Computed values

Calculations on GdIn$_{13}$Se$_{21}$ in R3 with r²SCAN+rVV10 yield a shear modulus G of 15 GPa and a Young's modulus of 39 GPa.
With r2SCAN, we obtain for the (121) surface plane of GeO$_6$Sr$_2$Zr in I4/m a surface energy per unit area of 1.40 J/m^2.
With r2SCAN, we obtain for La2Au3Ga4Ge in P-4m2 a mean atoms-in-molecules (AIM) charge on La of 1.61 e, a mean atoms-in-molecules (AIM) charge on Au of -1.26 e, a mean atoms-in-molecules (AIM) charge on Ga of 0.26 e and a mean atoms-in-molecules (AIM) charge on Ge of -0.49 e.
Calculations on Co3Al4 in I4/mmm (+0.75% biaxial strain in the (001) plane) with PBEsol+DMFT yield a largest paramagnetic-state d-shell local moment at long times of 0.528 μ_B, a maximum instantaneous local moment of a d shell of 1.421 μ_B and a mass enhancement m*/m of 2.031.
With r²SCAN+rVV10, we obtain for Se$_2$V in P6$_3$/mmc a spontaneous magnetization of 0.002 T and a spin polarisation at the Fermi level of 34 %.
With r²SCAN+rVV10, we obtain for Cl$_4$K$_2$NpO$_2$ in C2/m a Np-projected spin moment magnitude from a calculation with spin-orbit coupling of 0.74 μ_B and a total spin moment (SOC included) of 0.93 μB per formula unit.
With r²SCAN+rVV10, we obtain for I4/m Nb21S8(100) on Fm-3m CaO(100) (remark: this method failed a lab check: work of separation) a work of interfacial separation of 1.34 J/m^2.
Calculations on BaCs$_2$O$_{12}$P$_4$ in I$\bar{4}$ with HSE06 yield a calculated band gap of 7.41 eV.
Calculations on GeSeY$_2$ in I4$_1$/amd with r²SCAN+rVV10 yield a V$_{zz}$ at the Se nucleus of 2.54 ×10²¹ V/m² and a (V$_{xx}$ − V$_{yy}$)/V$_{zz}$ at the Se site of 0.00.
Calculations on Ba$_2$H$_6$MnO$_6$ in P2$_1$/c with r²SCAN+U yield a mean on-site force constant Φ$_{ii}$ of Ba of 107 N/m, a mean on-site force constant Φ$_{ii}$ of Mn of 140 N/m, a mean on-site force constant Φ$_{ii}$ of O of 322 N/m and a mean on-site force constant Φ$_{ii}$ of H of 272 N/m.
Calculations on Au$_2$Cu$_4$Sr$_3$ in C2/m with r2SCAN yield a Sr 4d partial density of states at the Fermi level per eV per Sr atom of 0.39, a Cu 3d partial density of states at the Fermi level per eV per Cu atom of 0.060 and an Au 5d partial density of states at the Fermi level per eV per Au atom of 0.047.
With r2SCAN, we obtain for KNa2VO4 in I-42m (at 5 GPa) (remark: without LO-TO splitting) a highest optical phonon frequency at Γ of 851 cm-1.
With r2SCAN, we obtain for LaPd6Au5 in Immm a mean interband ε″ (800–2500 nm) of 34.
With r²SCAN with HSE06 band edges, we obtain for a copper-site vacancy (V$_{\mathrm{Cu}}$) in AlCuGeS$_4$ in I$\bar{4}$ (at the chemical potential limit most favorable to the defect) a formation energy at the VBM for charge state 0 of 1.23 eV and a formation energy at the VBM for charge state -1 of 1.47 eV.
Calculations on CsCuSe in Cmcm with optPBE-vdW yield a calculated smallest valence-to-conduction band gap at the same k-point of 1.653 eV.
Calculations on Fe3Ge in Pm-3m with r2SCAN yield an α$_V$/3 at 1000 K of 12.5 10⁻⁶/K and an α$_V$/3 at 1300 K of 12.4 10⁻⁶/K.
Calculations on Br$_5$Hg$_2$Li in P1 with HSE06 yield a calculated band gap of 3.07 eV.
With r2SCAN, we obtain for Al$_2$AsIn$_2$P$_3$ in P$\bar{4}$m2 (-1.5% axial strain in the [110] direction) a minimum optical phonon frequency ω$_{min}$ at the Γ point (imaginary modes negative) of 52.71 cm-1.
Calculations on LaCuNiP2 in I-4m2 with r²SCAN-L yield an atomic volume of 16.6 Å³ per atom.
With r²SCAN+rVV10, we obtain for the (001) surface plane of barite-type ClO$_4$Tl (d$_{slab}$ = 11.2 Å) a surface electron affinity of 2.19 eV.
Calculations on InIrMg$_3$ in P2$_1$/m with r2SCAN yield an imaginary part of the dielectric constant due to interband transitions at 3 eV of 14 and an imaginary part of the dielectric constant due to interband transitions at 5 eV of 5.8.
Calculations on F on O's site in BiBO3 in P21/c (site 4e at 0.17 0.62 0.47, in the growth that favours it most) with r²SCAN with HSE06 band edges (remark: further charges may be stable) yield a formation energy at the VBM for charge state +1 of -1.01 eV, a formation energy at the VBM for charge state 0 of 2.22 eV and a formation energy at the VBM for charge state -1 of 5.34 eV.
Calculations on LaMgSn$_2$ in P4/mmm with r2SCAN yield a width of the hyperbolic region of 0.00 eV and a mean interband ε″ (800–2500 nm) of 34.
With r2SCAN, we obtain for Ga$_2$MnSSe$_3$ in P1 a heat of formation of -0.82 eV/atom.